AlRe on amorphous Al2O3 was studied in r²SCAN (remark: a learned potential made the glass; this method failed a lab check: effective work function on HfO₂), where its effective work function equals 3.961 eV.

the a-ZrO₂–AlTa interface was studied in r²SCAN (remark: a learned potential made the glass; this method failed a lab check: effective work function on HfO₂), where its effective work function equals 3.679 eV.

Within r²SCAN, the a-Al₂O₃–crystalline Pt₃Ir interface, interfacial oxygen 7 nm⁻² (remark: a learned potential made the glass; this method failed its lab check) is found to have an effective work function of 6.887 eV.

Within r²SCAN, Ag3Nb on amorphous SiO2 (remark: a learned potential made the glass) is found to have an effective work function of 3.896 eV, a Φm,vac (separated metal slab) of 4.088 eV and an unrelaxed W_sep of 0.207 J/m².

Within r²SCAN, the a-ZrO₂–Ag₃Ti interface (remark: a learned potential made the glass; this method failed a lab check: effective work function on HfO₂) is found to have an effective work function of 3.89 eV.

Within r²SCAN, the a-ZrO₂–largely disordered BaMo interface, interfacial oxygen 2 nm⁻² (remark: a learned potential made the glass; this method failed its lab check) is found to have an effective work function of 3.491 eV.

Within r²SCAN, crystalline HfAlN2 on amorphous Al2O3 with 2 O/nm² between them (remark: a learned potential made the glass; this method failed its lab check) is found to have an effective work function of 2.906 eV.

the a-HfSiO₄–Ca interface was studied in r²SCAN (remark: a learned potential made the glass; this method failed a lab check: effective work function on HfO₂), where its effective work function equals 3.633 eV.

the a-ZrO₂–crystalline Cr₃Nb interface, interfacial oxygen 4.5 nm⁻² was studied in r²SCAN (remark: a learned potential made the glass; this method failed its lab check), where its effective work function equals 3.990 eV.

the a-SiO₂–AgIr interface was studied in r²SCAN (remark: a learned potential made the glass), where its effective work function equals 3.990 eV, its Φm,vac (separated metal slab) equals 4.073 eV and its unrelaxed W_sep equals 0.302 J/m².

Within r²SCAN, the a-HfO₂–crystalline TiZr interface (remark: a learned potential made the glass; this method failed its lab check) is found to have an effective work function of 3.727 eV.

Within r²SCAN, the a-ZrO₂–largely disordered AlPt interface (remark: a learned potential made the glass; this method failed its lab check) is found to have an effective work function of 3.984 eV.

crystalline MoV on amorphous HfSiO4 was studied in r²SCAN (remark: a learned potential made the glass; this method failed its lab check), where its effective work function equals 4.238 eV.

Within r²SCAN, the a-ZrO₂–Sc₃Pt interface (remark: a learned potential made the glass; this method failed a lab check: effective work function on HfO₂) is found to have an effective work function of 3.61 eV.

Within r²SCAN, the a-HfO₂–LaSi interface (remark: a learned potential made the glass; this method failed a lab check: effective work function on HfO₂) is found to have an effective work function of 3.37 eV.

the a-ZrO₂–Ti₃Tl interface was studied in r²SCAN (remark: a learned potential made the glass; this method failed a lab check: effective work function on HfO₂), where its effective work function equals 3.77 eV.

Within r²SCAN, Tl3Cu on amorphous HfO2 (remark: a learned potential made the glass; this method failed a lab check: effective work function on HfO₂) is found to have an effective work function of 3.813 eV.

the a-HfO₂–crystalline Ni₃Pd interface, interfacial oxygen 2 nm⁻² was studied in r²SCAN (remark: a learned potential made the glass; this method failed its lab check), where its effective work function equals 4.914 eV.

Within r²SCAN, crystalline Nb3Al on amorphous ZrO2 with 7 O/nm² between them (remark: a learned potential made the glass; this method failed its lab check) is found to have an effective work function of 3.708 eV.

the a-HfO₂–CoTi interface was studied in r²SCAN (remark: a learned potential made the glass; this method failed a lab check: effective work function on HfO₂), where its effective work function equals 3.682 eV.

the a-Al₂O₃–PbSc interface was studied in r²SCAN (remark: a learned potential made the glass; this method failed a lab check: effective work function on HfO₂), where its effective work function equals 3.58 eV.

Within r²SCAN, the a-ZrO₂–Hf₃Os interface (remark: a learned potential made the glass; this method failed a lab check: effective work function on HfO₂) is found to have an effective work function of 3.709 eV.

the a-HfO₂–CdTc interface was studied in r²SCAN (remark: a learned potential made the glass; this method failed a lab check: effective work function on HfO₂), where its effective work function equals 3.766 eV.

CrNb on amorphous HfSiO4 was studied in r²SCAN (remark: a learned potential made the glass; this method failed a lab check: effective work function on HfO₂), where its effective work function equals 3.999 eV.

Within r²SCAN, the a-HfO₂–SrTi interface (remark: a learned potential made the glass; this method failed a lab check: effective work function on HfO₂) is found to have an effective work function of 3.259 eV.

Within r²SCAN, the a-HfSiO₄–Pd interface (remark: a learned potential made the glass; this method failed a lab check: effective work function on HfO₂) is found to have an effective work function of 5.349 eV.